When MoZrTi2S8 (space group P2/m, monoclinic) (-0.75% uniaxial strain along [100]) is calculated with rVV10, the longest distance from S to its first shell of neighbours is 2.541 Å and the mean transverse strain is 0.136 %.